Calculated properties

DFT-PBEsol gives ZnMoN2 (space group P63/mmc) a conventional cell volume (Z = 2) of 77.10 Å³ and a volume per atom of 9.638 Å³.